Simulation summary

Task: estimate the r²SCAN result for Ga5Sn2 (C2/m).
Answer: Ga 4s orbital occupancy per atom 1.1, barycentre of the filled part of the Ga 4s band referenced to the Fermi energy -6.14 eV, Ga 4p orbital occupancy per atom 2.0, barycentre of the filled part of the Ga 4p band referenced to the Fermi energy -3.81 eV, Sn 5s orbital occupancy per atom 1.5 and barycentre of the filled part of the Sn 5s band referenced to the Fermi energy -6.53 eV

Task: estimate the r²SCAN result for tetragonal Fe$_{3}$Co$_{5}$ (P4/mmm).
Answer: Fe 3d orbital occupancy per atom 6.7, barycentre of the filled part of the Fe 3d band referenced to the Fermi energy -3.43 eV, Co 3d orbital occupancy per atom 7.7 and barycentre of the filled part of the Co 3d band referenced to the Fermi energy -3.10 eV

Q: What does r2SCAN+rVV10 give for monoclinic Sr$_{2}$NiSb$_{2}$ (C2/m)?
A: The Ni 3d orbital occupancy per atom is 9.0, the barycentre of the filled part of the Ni 3d band referenced to the Fermi energy is -1.33 eV, the Sb 5s orbital occupancy per atom is 1.7, the barycentre of the filled part of the Sb 5s band referenced to the Fermi energy is -9.08 eV, the Sb 5p orbital occupancy per atom is 4.4 and the barycentre of the filled part of the Sb 5p band referenced to the Fermi energy is -2.26 eV.

Task: estimate the r2SCAN+rVV10 result for TlTaSe3 (Pnma).
Answer: Tl 6s orbital occupancy per atom 1.8, band center ε_6s − E$_{VBM}$ of occupied Tl states -4.56 eV, Tl 6p orbital occupancy per atom 1.0, Ta 5d orbital occupancy per atom 3.6, Se 4p orbital occupancy per atom 4.4 and band center ε_4p − E$_{VBM}$ of occupied Se states -2.61 eV

Q: What does r²SCAN give for face-centered cubic Ho?
A: The Ho 5d orbital occupancy per atom is 2.1 and the barycentre of the filled part of the Ho 5d band referenced to the Fermi energy is -0.99 eV.

Task: estimate the r²SCAN result for monoclinic BaTiNb$_{2}$O$_{8}$ (C2/m).
Answer: O 2p orbital occupancy per atom 4.9 and band center ε_2p − E$_{VBM}$ of occupied O states -1.77 eV

Task: estimate the r²SCAN result for orthorhombic Zr$_{3}$Co$_{2}$Ge$_{3}$ (Cmcm).
Answer: Ge 4p orbital occupancy per atom 3.1 and barycentre of the filled part of the Ge 4p band referenced to the Fermi energy -3.43 eV

Task: estimate the r²SCAN result for rhombohedral NaCu$_{3}$Te$_{2}$ (R$\bar{3}$m).
Answer: Cu 3d orbital occupancy per atom 9.8, band center ε_3d − E$_{VBM}$ of occupied Cu states -2.80 eV, Te 5s orbital occupancy per atom 1.8, band center ε_5s − E$_{VBM}$ of occupied Te states -11.83 eV, Te 5p orbital occupancy per atom 4.9 and band center ε_5p − E$_{VBM}$ of occupied Te states -3.38 eV

Task: estimate the r2SCAN+rVV10 result for triclinic C$_{12}$H$_{38}$CuO$_{14}$S$_{8}$ (P$\bar{1}$).
Answer: O 2p orbital occupancy per atom 4.9, band center ε_2p − E$_{VBM}$ of occupied O states -4.09 eV, S 3p orbital occupancy per atom 2.3 and band center ε_3p − E$_{VBM}$ of occupied S states -5.52 eV

Task: estimate the r²SCAN result for tetragonal BaLa$_{8}$Co$_{4}$ (I4/m).
Answer: Co 3d orbital occupancy per atom 8.0 and barycentre of the filled part of the Co 3d band referenced to the Fermi energy -1.68 eV

Q: What does r2SCAN+rVV10 give for orthorhombic Cs$_{2}$AgVSe$_{4}$ (Fddd)?
A: The Se 4p orbital occupancy per atom is 4.7 and the band center ε_4p − E$_{VBM}$ of occupied Se states is -2.01 eV.

Task: estimate the r²SCAN result for orthorhombic LaMg$_{2}$Ru (Cmcm).
Answer: La 5d orbital occupancy per atom 2.6, barycentre of the filled part of the La 5d band referenced to the Fermi energy -1.98 eV, La 4f orbital occupancy per atom 0.3, barycentre of the filled part of the La 4f band referenced to the Fermi energy -1.53 eV, Ru 4d orbital occupancy per atom 7.8 and barycentre of the filled part of the Ru 4d band referenced to the Fermi energy -1.85 eV